[DFT-LDA] tetragonal TiCuAu (I4mm): total spin moment per formula unit = 0.00 μB
[r²SCAN] tetragonal TiRhPt6BeSi (I4mm): total spin moment per formula unit = 0.00 μB
[r2SCAN+D4] monoclinic Cu2SiSe3 (Cc): total spin moment per formula unit = 0.00 μB
[HSE] tetragonal Ba2HfS4 (I4/mmm): total spin moment per formula unit = 0.00 μB